Computed values

At the rev-vdW-DF2 level, the (10-11) facet of La4ZnAl2 [R-3m] (8.9 Å film) (remark: doubtful: it includes the strain energy of another functional's geometry) shows a surface energy of 1.05 J/m². According to r²SCAN, the Ir 4f core level of MoIr3 [P63/mmc] (reference: iridium, in space group 225) has a binding energy from the Fermi level of 60.84 eV, a binding energy shift of 0.04 eV, an initial state part of the shift of 0.02 eV and a screening part of the shift of 0.01 eV.